DFT results

AuCsBr2 in R-3m, rhombohedral / r2SCAN+rVV10 / calculated band gap: 3.6 eV